DFT results

With DFT (r2SCAN), we obtain for AuPt₃Zr₂Hf₂ (Amm2, orthorhombic) a unit cell volume of 305.3 Å³, a number of atoms in the cell of 16 and a volume per atom of 19.08 Å³.
With PET-MAD-S 1.6 (machine-learned potential), we obtain for Si₂CGe (P3m1, trigonal) a unit cell volume of 60.49 Å³ and a number of atoms in the cell of 4.